Simulation summary

Al3O3N in R-3m, p-type carriers by r²SCAN+SOC => highest power factor normalised by the relaxation time at 300 K 30 ×10¹⁰ W/(m K² s), highest power factor normalised by the relaxation time at 600 K 70 ×10¹⁰ W/(m K² s), highest power factor normalised by the relaxation time at 900 K 91 ×10¹⁰ W/(m K² s)
ordered Sb2Se1.5S1.5 in Pmc21, p-type carriers by r²SCAN+SOC (remark: The undoped crystal's own electrons and holes change the coefficient by 10 μV/K or more up to 10¹⁸ per cm³ at 900 K, and the second set's often at heavier doping and lower temperature too. Those values hang on the gap, and on giving electrons and holes the same relaxation time. r2SCAN usually makes a gap too narrow. HSE06 gives these bands a gap of 1.40 eV) => highest power factor normalised by the relaxation time at 300 K 10 ×10¹⁰ W/(m K² s), highest power factor normalised by the relaxation time at 600 K 19 ×10¹⁰ W/(m K² s), highest power factor normalised by the relaxation time at 900 K 29 ×10¹⁰ W/(m K² s)
Ag2ZnSiO4 in Pc, mobile electrons by HSE06+SOC => highest power factor normalised by the relaxation time at 300 K 2.5 ×10¹⁰ W/(m K² s), highest power factor normalised by the relaxation time at 600 K 7.0 ×10¹⁰ W/(m K² s), highest power factor normalised by the relaxation time at 900 K 13 ×10¹⁰ W/(m K² s)
Dion–Jacobson rubidium calcium tantalate, p-type carriers by HSE06+SOC => highest power factor normalised by the relaxation time at 300 K 21 ×10¹⁰ W/(m K² s), highest power factor normalised by the relaxation time at 600 K 31 ×10¹⁰ W/(m K² s), highest power factor normalised by the relaxation time at 900 K 37 ×10¹⁰ W/(m K² s)
ordered Cd0.5Zn0.5Se0.5S0.5 in P3m1, mobile electrons by r²SCAN+SOC => highest power factor normalised by the relaxation time at 300 K 1.5 ×10¹⁰ W/(m K² s), highest power factor normalised by the relaxation time at 600 K 4.1 ×10¹⁰ W/(m K² s), highest power factor normalised by the relaxation time at 900 K 7.4 ×10¹⁰ W/(m K² s)
Mg2Al2Se5 in P-3m1, mobile electrons by HSE06+SOC => highest power factor normalised by the relaxation time at 300 K 18 ×10¹⁰ W/(m K² s), highest power factor normalised by the relaxation time at 600 K 52 ×10¹⁰ W/(m K² s), highest power factor normalised by the relaxation time at 900 K 90 ×10¹⁰ W/(m K² s)
PtAu2F6 in P21/c, p-type carriers by r²SCAN+SOC (remark: The undoped crystal's own electrons and holes change the coefficient by 10 μV/K or more up to 10¹⁹ per cm³ at 600 K and up to 10²⁰ at 900 K, and the second set's often at heavier doping and lower temperature too. Those values hang on the gap, and on giving electrons and holes the same relaxation time. r2SCAN usually makes a gap too narrow. HSE06 gives these bands a gap of 1.52 eV) => highest power factor normalised by the relaxation time at 300 K 20 ×10¹⁰ W/(m K² s), highest power factor normalised by the relaxation time at 600 K 42 ×10¹⁰ W/(m K² s), highest power factor normalised by the relaxation time at 900 K 54 ×10¹⁰ W/(m K² s)
CdIn4As4S in R3m, holes by r²SCAN+SOC (remark: The undoped crystal's own electrons and holes change the coefficient by 10 μV/K or more up to 10¹⁸ per cm³ at 300 K, up to 10¹⁹ at 600 K and up to 10²⁰ at 900 K, and the second set's often at heavier doping and lower temperature too. Those values, of which some even have their sign reversed, hang on the gap, and on giving electrons and holes the same relaxation time. r2SCAN usually makes a gap too narrow. HSE06 gives these bands a gap of 0.39 eV) => highest power factor normalised by the relaxation time at 300 K 2.7 ×10¹⁰ W/(m K² s), highest power factor normalised by the relaxation time at 600 K 9.0 ×10¹⁰ W/(m K² s), highest power factor normalised by the relaxation time at 900 K 19 ×10¹⁰ W/(m K² s)